Calculated properties

Q: What does r²SCAN give for CrSnSeF2 [P4/mmm]?
A: The orbital-resolved DOS at EF for Cr 3d (eV⁻¹ per Cr atom) is 0.47, the orbital-resolved DOS at EF for Sn 5s (eV⁻¹ per Sn atom) is 0.006, the orbital-resolved DOS at EF for Sn 5p (eV⁻¹ per Sn atom) is 0.27, the orbital-resolved DOS at EF for Se 4p (eV⁻¹ per Se atom) is 0.052 and the orbital-resolved DOS at EF for F 2p (eV⁻¹ per F atom) is 0.021.

Task: estimate the r²SCAN result for Sc6GeSb2Te3 [No. 12].
Answer: orbital-resolved DOS at EF for Sc 3d (eV⁻¹ per Sc atom) 0.71, orbital-resolved DOS at EF for Ge 4s (eV⁻¹ per Ge atom) 0.002, orbital-resolved DOS at EF for Ge 4p (eV⁻¹ per Ge atom) 0.054, orbital-resolved DOS at EF for Sb 5s (eV⁻¹ per Sb atom) 0.004, orbital-resolved DOS at EF for Sb 5p (eV⁻¹ per Sb atom) 0.069 and orbital-resolved DOS at EF for Te 5s (eV⁻¹ per Te atom) 0.003

Q: What does r²SCAN give for Y2NiGa10 [I4/mmm]?
A: The orbital-resolved DOS at EF for Y 4d (eV⁻¹ per Y atom) is 0.23, the orbital-resolved DOS at EF for Ni 3d (eV⁻¹ per Ni atom) is 0.28, the orbital-resolved DOS at EF for Ga 4s (eV⁻¹ per Ga atom) is 0.055 and the orbital-resolved DOS at EF for Ga 4p (eV⁻¹ per Ga atom) is 0.12.

Q: What does r²SCAN give for Pt6AuZn [No. 123]?
A: The orbital-resolved DOS at EF for Pt 5d (eV⁻¹ per Pt atom) is 0.92, the orbital-resolved DOS at EF for Au 5d (eV⁻¹ per Au atom) is 0.22 and the orbital-resolved DOS at EF for Zn 3d (eV⁻¹ per Zn atom) is 0.010.

Task: estimate the r²SCAN result for Fe3N2 [No. 57].
Answer: orbital-resolved DOS at EF for Fe 3d (eV⁻¹ per Fe atom) 0.39 and orbital-resolved DOS at EF for N 2p (eV⁻¹ per N atom) 0.059

Q: What does r²SCAN give for Sc6IrCu5 [No. 65]?
A: The orbital-resolved DOS at EF for Sc 3d (eV⁻¹ per Sc atom) is 0.75, the orbital-resolved DOS at EF for Ir 5d (eV⁻¹ per Ir atom) is 0.20 and the orbital-resolved DOS at EF for Cu 3d (eV⁻¹ per Cu atom) is 0.12.

Task: estimate the r²SCAN result for La2Pt4BiSb3 [No. 115].
Answer: orbital-resolved DOS at EF for Sb 5p (eV⁻¹ per Sb atom) 0.25

Q: What does r²SCAN give for Ca2Rh3Ir [No. 194]?
A: The orbital-resolved DOS at EF for Ca 3d (eV⁻¹ per Ca atom) is 0.13, the orbital-resolved DOS at EF for Rh 4d (eV⁻¹ per Rh atom) is 0.76 and the orbital-resolved DOS at EF for Ir 5d (eV⁻¹ per Ir atom) is 0.73.

Q: What does r²SCAN give for Zr3Cr2Ga6 [Pmmn]?
A: The orbital-resolved DOS at EF for Zr 4d (eV⁻¹ per Zr atom) is 0.86, the orbital-resolved DOS at EF for Cr 3d (eV⁻¹ per Cr atom) is 0.69, the orbital-resolved DOS at EF for Ga 4s (eV⁻¹ per Ga atom) is 0.027 and the orbital-resolved DOS at EF for Ga 4p (eV⁻¹ per Ga atom) is 0.21.

Q: What does r²SCAN give for BaSr2Sn6 [No. 191]?
A: The orbital-resolved DOS at EF for Ba 5d (eV⁻¹ per Ba atom) is 0.33, the orbital-resolved DOS at EF for Sr 4d (eV⁻¹ per Sr atom) is 0.26, the orbital-resolved DOS at EF for Sn 5s (eV⁻¹ per Sn atom) is 0.11 and the orbital-resolved DOS at EF for Sn 5p (eV⁻¹ per Sn atom) is 0.33.

Q: What does r²SCAN give for Hf3RuGa3 [No. 63]?
A: The orbital-resolved DOS at EF for Hf 5d (eV⁻¹ per Hf atom) is 0.68, the orbital-resolved DOS at EF for Ru 4d (eV⁻¹ per Ru atom) is 0.60, the orbital-resolved DOS at EF for Ga 4s (eV⁻¹ per Ga atom) is 0.016 and the orbital-resolved DOS at EF for Ga 4p (eV⁻¹ per Ga atom) is 0.17.

Q: What does r²SCAN give for SrPdAl4 [No. 51]?
A: The orbital-resolved DOS at EF for Sr 4d (eV⁻¹ per Sr atom) is 0.30, the orbital-resolved DOS at EF for Pd 4d (eV⁻¹ per Pd atom) is 0.15 and the orbital-resolved DOS at EF for Al 3p (eV⁻¹ per Al atom) is 0.19.

Task: estimate the r²SCAN result for YSc4Cu5 [P4/mmm].
Answer: orbital-resolved DOS at EF for Y 4d (eV⁻¹ per Y atom) 0.72, orbital-resolved DOS at EF for Sc 3d (eV⁻¹ per Sc atom) 0.73 and orbital-resolved DOS at EF for Cu 3d (eV⁻¹ per Cu atom) 0.094

Task: estimate the r²SCAN result for HfBe5 [No. 191].
Answer: orbital-resolved DOS at EF for Hf 5d (eV⁻¹ per Hf atom) 0.87

Q: What does r2SCAN+U give for Bi2MnRuO8 [No. 65]?
A: The orbital-resolved DOS at EF for Bi 6s (eV⁻¹ per Bi atom) is 0.15, the orbital-resolved DOS at EF for Bi 6p (eV⁻¹ per Bi atom) is 0.013, the orbital-resolved DOS at EF for Mn 3d (eV⁻¹ per Mn atom) is 0.12, the orbital-resolved DOS at EF for Ru 4d (eV⁻¹ per Ru atom) is 0.42 and the orbital-resolved DOS at EF for O 2p (eV⁻¹ per O atom) is 0.11.

Q: What does r²SCAN give for HfPtCuAl [No. 216]?
A: The orbital-resolved DOS at EF for Hf 5d (eV⁻¹ per Hf atom) is 0.61, the orbital-resolved DOS at EF for Pt 5d (eV⁻¹ per Pt atom) is 0.19, the orbital-resolved DOS at EF for Cu 3d (eV⁻¹ per Cu atom) is 0.14 and the orbital-resolved DOS at EF for Al 3p (eV⁻¹ per Al atom) is 0.23.

Q: What does r²SCAN give for Y2FeIr4P3 [P-4m2]?
A: The orbital-resolved DOS at EF for Y 4d (eV⁻¹ per Y atom) is 0.25, the orbital-resolved DOS at EF for Fe 3d (eV⁻¹ per Fe atom) is 0.24, the orbital-resolved DOS at EF for Ir 5d (eV⁻¹ per Ir atom) is 0.19 and the orbital-resolved DOS at EF for P 3p (eV⁻¹ per P atom) is 0.11.

Task: estimate the r²SCAN result for Sc6CuC4 [No. 63].
Answer: orbital-resolved DOS at EF for Sc 3d (eV⁻¹ per Sc atom) 0.30, orbital-resolved DOS at EF for Cu 3d (eV⁻¹ per Cu atom) 0.10 and orbital-resolved DOS at EF for C 2p (eV⁻¹ per C atom) 0.13

Q: What does r²SCAN give for Mg3Pt2Hg [No. 123]?
A: The orbital-resolved DOS at EF for Pt 5d (eV⁻¹ per Pt atom) is 0.15 and the orbital-resolved DOS at EF for Hg 5d (eV⁻¹ per Hg atom) is 0.011.

Q: What does r²SCAN give for Co5InGa4 [No. 123]?
A: The orbital-resolved DOS at EF for Co 3d (eV⁻¹ per Co atom) is 0.38, the orbital-resolved DOS at EF for In 5s (eV⁻¹ per In atom) is 0.013, the orbital-resolved DOS at EF for In 5p (eV⁻¹ per In atom) is 0.12, the orbital-resolved DOS at EF for Ga 4s (eV⁻¹ per Ga atom) is 0.007 and the orbital-resolved DOS at EF for Ga 4p (eV⁻¹ per Ga atom) is 0.075.

Task: estimate the r²SCAN result for Fe2Rh5Cu [No. 139].
Answer: orbital-resolved DOS at EF for Fe 3d (eV⁻¹ per Fe atom) 0.38, orbital-resolved DOS at EF for Rh 4d (eV⁻¹ per Rh atom) 0.72 and orbital-resolved DOS at EF for Cu 3d (eV⁻¹ per Cu atom) 0.14

Q: What does r²SCAN give for CuPtPSe2 [Cmc21]?
A: The orbital-resolved DOS at EF for Cu 3d (eV⁻¹ per Cu atom) is 0.038, the orbital-resolved DOS at EF for Pt 5d (eV⁻¹ per Pt atom) is 0.10, the orbital-resolved DOS at EF for P 3p (eV⁻¹ per P atom) is 0.042 and the orbital-resolved DOS at EF for Se 4p (eV⁻¹ per Se atom) is 0.070.

Task: estimate the r²SCAN result for Mg5PdAu2 [No. 55].
Answer: orbital-resolved DOS at EF for Pd 4d (eV⁻¹ per Pd atom) 0.15 and orbital-resolved DOS at EF for Au 5d (eV⁻¹ per Au atom) 0.046

Task: estimate the r²SCAN result for LaAuGa2 [No. 63].
Answer: orbital-resolved DOS at EF for La 5d (eV⁻¹ per La atom) 0.72, orbital-resolved DOS at EF for La 4f (eV⁻¹ per La atom) 0.096, orbital-resolved DOS at EF for Au 5d (eV⁻¹ per Au atom) 0.12, orbital-resolved DOS at EF for Ga 4s (eV⁻¹ per Ga atom) 0.040 and orbital-resolved DOS at EF for Ga 4p (eV⁻¹ per Ga atom) 0.38